DFT results

C6H7BrO3 (P212121) by r2SCAN+rVV10 → cell volume 656.2 Å³, number of formula units Z 4
orthorhombic Zr<sub>3</sub>WSe<sub>8</sub> (No. 25) by GFN1-xTB (tight binding) (remark: doubtful: it relaxed to a cell whose proportions differ from the given one's by over 8%) → cell volume (12 atoms) 271.1 Å³
sphalerite (ZnS) by DFT (LDA) → cell volume (Z = 4) 152.3 Å³, volume per atom 19.04 Å³
Co3Ni2 (P-3m1) by EAM (force field) → cell volume 110.7 Å³, number of atoms in the cell 10
palmierite-type Mo<sub>2</sub>PbK<sub>2</sub>O<sub>8</sub> by DFT (r2SCAN) → cell volume (hexagonal axes, Z = 3) 650.0 Å³, volume per atom 16.67 Å³
trigonal Sn<sub>6</sub>Cu<sub>3</sub>Ag<sub>2</sub>Co (No. 156) by DFT-PBEsol → cell volume (12 atoms) 230.1 Å³
rhombohedral Re<sub>2</sub>RhBa<sub>4</sub>O<sub>12</sub> (No. 160) by DFT (r2SCAN) → cell volume (hexagonal axes, 57 atoms) 816.2 Å³
Pa2CTe2 (C2/m) by DFT (r2SCAN) → cell volume 504.4 Å³, number of atoms in the cell 20
trigonal Ga<sub>8</sub>Se<sub>7</sub>S (No. 156) by PET-MAD-S 1.6+D3(BJ) (machine-learned potential) → cell volume 383.7 Å³, number of formula units Z 1
orthorhombic MgBe<sub>4</sub>Se<sub>4</sub>Te (No. 44) by hybrid DFT (HSE06) → cell volume 395.3 Å³, number of formula units Z 2
tetragonal Y<sub>2</sub>O<sub>2</sub>Te (No. 139) by DFT (LDA) → cell volume (Z = 2) 179.5 Å³
tetragonal HfO<sub>2</sub> (No. 137) by PET-OMAD-S (machine-learned potential) → cell volume 65.20 Å³, number of formula units Z 2, volume per atom 10.87 Å³